First-principles data

- Mg<sub>2</sub>Cd<sub>3</sub>Se<sub>2</sub>Te<sub>3</sub>(100) surface (Imm2, No. 44), 8.9 Å thin film: HSE06 hybrid DFT (remark: doubtful: the cells may differ in a second way, such as a distortion that only some of them made, so their differences needn't come from the stated change) surface energy 0.3 J/m2
- Nb2CrFe3 (P63/mmc), (10-10) surface, 12.5 Å film: MACE-MPA-0 (machine-learned potential) surface energy 2.5 J/m2
- intermetallic IrRh<sub>4</sub>(10-11) surface (R-3m, No. 166), 9.3 Å thin film: HSE06 hybrid DFT (remark: doubtful: it includes the strain energy of another functional's geometry) surface energy 2.7 J/m2
- Cs<sub>2</sub>Ni(CN)<sub>4</sub>(101) surface (I4/mcm, No. 140), nonmagnetic calculation: r2SCAN meta-GGA surface energy 0.1 J/m2
- BeGa<sub>2</sub>S<sub>4</sub> (beryllium gallium sulfide) (I-4, No. 82), (101) slab: r2SCAN meta-GGA (remark: may be polar) surface energy 0.6 J/m2
- NaCa<sub>2</sub>Lu<sub>2</sub>AsSe<sub>2</sub>S<sub>2</sub>(001) surface (C2/m, No. 12): r²SCAN+rVV10 surface energy 0.7 J/m2
- CaPbTe<sub>2</sub> (calcium lead telluride) (R-3m, No. 166), (0001) slab: r²SCAN+rVV10 surface energy 0.5 J/m2
- intermetallic NiRuAl<sub>2</sub>(331) surface (Fm-3m, No. 225), nonmagnetic calculation: r2SCAN meta-GGA surface energy 2.3 J/m2
- Sc2InS (R-3m), (10-14) surface: r²SCAN+rVV10 surface energy 1.0 J/m2
- BaCaZn<sub>2</sub>Ge<sub>2</sub> (barium calcium zinc germanide) (P-3m1, No. 164), (10-12) slab, top layer Ge, then Zn: r2SCAN meta-GGA surface energy 0.8 J/m2
- intermetallic U<sub>2</sub>Rh<sub>2</sub>In(100) surface (P4/mbm, No. 127), 7.5 Å thin film: DFT (PBEsol) surface energy 1.8 J/m2
- La<sub>2</sub>Cu<sub>2</sub>P<sub>3</sub> (lanthanum copper phosphide) (C2/m, No. 12), (010) slab, top layer La<sub>2</sub>Cu<sub>2</sub>P<sub>3</sub>, then La<sub>2</sub>Cu<sub>2</sub>P<sub>3</sub>: r2SCAN meta-GGA surface energy 1.1 J/m2